{"formula": "K2 Se6 Sn1 U2", "sg": "C2/m, #12", "xc": "r²SCAN+rVV10", "Js [T]": 0.13, "spin polarization at EF [%]": 100}
{"formula": "disilver oxalate", "sg": "P2_1/c, #14", "xc": "DFT-r2SCAN", "convex hull distance ΔE_hull [meV per atom]": 186, "cohesive energy [eV/atom]": 4.88, "ρ [g/cc]": 5.19}
{"formula": "Au1 Li1 S2", "sg": "C2/m, #12", "case": "(100) surface plane, 10.1 Å thick", "xc": "AM05", "surface electron affinity (EA) [eV]": 5.39}
{"formula": "pyrochlore Y2Hf2O7", "sg": "Fd-3m", "xc": "DFT-r2SCAN", "ΔHf [eV/atom]": -3.85}